Cu3Au-type InNi$_3$ | DFT (r2SCAN) | N(E) within ~0.2 eV of E$_F$ 0.699 states/eV per atom | Fermi velocity averaged over the Fermi surface 2.956 10⁵ m/s | near-E$_F$ spin polarization -64.18 % | largest atomic spin magnetic moment 0.348 μB
TiPtGeSi (space group P4mm) | DFT (r2SCAN) | N(E) within ~0.2 eV of E$_F$ 0.658 states/eV per atom | Fermi velocity averaged over the Fermi surface 4.346 10⁵ m/s
beta-Nb$_2$C | HSE12s | N(E) within ~0.2 eV of E$_F$ 0.334 states/eV per atom
Pt$_2$ZrS$_2$Te$_4$ (space group P3m1), +2.25% (0001) biaxial strain, out-of-plane dimension fixed | hybrid DFT (HSE06) | N(E) within ~0.2 eV of E$_F$ 0.307 states/eV per atom
SnAg$_5$Au$_6$, (010) slab, ~9 Å slab cut parallel to the {11-20} planes of the hexagonal parent structure | DFT (r2SCAN) | N(E) within ~0.2 eV of E$_F$ 0.307 states/eV per atom
AuCaLa$_3$ (space group Pm-3m) | hybrid DFT (HSE06) | N(E) within ~0.2 eV of E$_F$ 2.249 states/eV per atom
Y3Mg (space group Pm-3m), on the lattice of Y3Al | OFR2 | N(E) within ~0.2 eV of E$_F$ 1.478 states/eV per atom | Fermi velocity averaged over the Fermi surface 2.285 10⁵ m/s
Zr2CoNiSi2 (space group R-3m) | DFT (PBEsol) | N(E) within ~0.2 eV of E$_F$ 0.769 states/eV per atom | Hill shear modulus 43.46 GPa | Young's modulus (Voigt–Reuss–Hill average) 118.6 GPa | c$_{11}$ 201.0 GPa | c$_{12}$ 125.8 GPa | c$_{13}$ 122.4 GPa
Cu (space group Fm-3m), +1.5% biaxial strain in the (110) plane | MN12-L | N(E) within ~0.2 eV of E$_F$ 0.287 states/eV per atom | Fermi velocity averaged over the Fermi surface 11.42 10⁵ m/s
Hf$_2$Se$_3$ (space group C2/m) | DFT (PBEsol) | N(E) within ~0.2 eV of E$_F$ 0.416 states/eV per atom | Hill shear modulus 46.37 GPa | Young's modulus (Voigt–Reuss–Hill average) 115.6 GPa | ν (Hill average) 0.246 | longitudinal wave velocity of the polycrystalline aggregate 3.884 km s⁻¹ | isotropic aggregate V$_S$ 2.254 km s⁻¹
RuNiSrGe$_2$ (space group I-4m2) | DFT (r2SCAN) | N(E) within ~0.2 eV of E$_F$ 0.327 states/eV per atom
Mn$_2$TiSe$_6$ (space group P-3m1), fixed TiMn$_2$S$_6$ cell | mBEEF | N(E) within ~0.2 eV of E$_F$ 0.378 states/eV per atom | near-E$_F$ spin polarization 0.00 % | largest atomic spin magnetic moment 3.022 μB